Si2BAs (I-42d), holes; r2SCAN with spin–orbit coupling (remark: The undoped crystal's own electrons and holes change the coefficient by 10 μV/K or more up to 10¹⁸ per cm³ at 300 K, up to 10¹⁹ at 600 K and up to 10²⁰ at 900 K, and the second set's often at heavier doping and lower temperature too. Those values hang on the gap, and on giving electrons and holes the same relaxation time. r2SCAN usually makes a gap too narrow. HSE06 gives these bands a gap of 0.58 eV); Seebeck coefficient α for a doping density of 1e+18/cm³ at 300 K 417 μV/K; Seebeck coefficient α for a doping density of 1e+19/cm³ at 300 K 264 μV/K; Seebeck coefficient α for a doping density of 1e+20/cm³ at 300 K 122 μV/K; Seebeck coefficient α for a doping density of 1e+21/cm³ at 300 K 41 μV/K
C8H10CdK2N2 (C2/c); HSE06 hybrid DFT; calculated smallest direct band-gap energy Eg,dir 6.18 eV; calculated SOC-corrected band gap 6.16 eV
TlBrCl(110) surface (Fmm2); r2SCAN meta-GGA; surface energy σ 0.07 J m-2
CaCoRuGe2 (I-4m2); r2SCAN meta-GGA; Co–Ge nearest-neighbor distance 2.38 Å; Ru–Ge nearest-neighbor distance 2.38 Å; Ca–Ge nearest-neighbor distance 3.19 Å
C6H15F4NS (P-1); r2SCAN+rVV10; electron effective mass along an axis tilted 9 degrees from [1−1−1] 7.7 m₀; electron effective mass along an axis tilted 25 degrees from [11−1] 10 m₀; me* (24° from [100]) 35 m₀
La4AuGe (Pnma); r2SCAN meta-GGA; 5d-projected local density of states at the Fermi level per eV per lanthanum atom 0.75; 4f-projected local density of states at the Fermi level per eV per lanthanum atom 0.083; 5d-projected local density of states at the Fermi level per eV per gold atom 0.066; 4s-projected local density of states at the Fermi level per eV per germanium atom 0.017; 4p-projected local density of states at the Fermi level per eV per germanium atom 0.19
Pa2S3 (Pnma); HSE06 hybrid DFT; calculated E_gap 0.00 eV
CsCl-type YbIr; r2SCAN meta-GGA; DOS(EF) 1.67 per eV per atom
IrPSe (Pca21); r2SCAN shifted to the HSE06 gap; calculated excess of the optical onset over the energy gap 0.73 eV; direct absorption onset at α = 10 μm⁻¹ 2.94 eV; coefficient of direct absorption for 589 nm light 0.00 per μm; ideal solar conversion efficiency of a 0.5 micron thick PV cell without phonon-assisted absorption 4.4 %
Rb2GeTeSe2 (C2/m); r2SCAN+rVV10 shifted to the HSE06 gap; calculated excess of the optical onset over the energy gap 0.48 eV; direct absorption onset at α = 10 μm⁻¹ 3.12 eV; coefficient of direct absorption for 589 nm light 0.00 per μm; ideal solar conversion efficiency of a 0.5 micron thick PV cell without phonon-assisted absorption 11.7 %
amorphous La2Si2O7, C on O's site, mean over sites; HSE06 hybrid DFT (remark: this method failed its lab check; a learned potential made the glass); charge-state transition level (2+/−) referenced to the VBM 3.00 eV; charge-state transition level (2+/−) under the CBM 2.83 eV
baddeleyite-type HfO2, fluorine substituting for oxygen neighboring nitrogen substituting for oxygen; HSE06 hybrid DFT; association energy (> 0 is attractive) for Fermi level in the middle of the gap 0.37 eV; association energy (> 0 is attractive) for Fermi level at the conduction band minimum 0.20 eV; association energy (> 0 is attractive) for neutral defects 4.31 eV